Calculated properties

When monoclinic C$_8$H$_6$F$_8$N$_4$O$_8$ in P2$_1$/c is calculated with r2SCAN+rVV10, the distance to the convex hull is 409 meV atom⁻¹, the E$_{coh}$ is 4.51 eV atom⁻¹ and the density ρ is 2.16 g/cm³.
When ethanol (C$_2$H$_6$O) in Pc is calculated with HSE06 hybrid DFT, the theoretical E$_g$ is 7.73 eV.
When a dilute Al dopant in rocksalt YAs is calculated with r2SCAN meta-GGA (remark: it replaces Y), the solution energy E$_{sol}$ at solute saturation is 1.72 eV and the change in volume on solute incorporation is -10.6 Å³ per solute atom.
We ran r2SCAN meta-GGA on SrCa4P8 in C2/m (at 600 K) and found that its percentage ratio of third-order to harmonic forces under classical thermal sampling is 25, its percentage of the inverse lifetime of heat-carrying phonons due to four-phonon collisions is 12 and its coherences' conductivity κ$_C$ as a percentage of total lattice thermal conductivity is 12.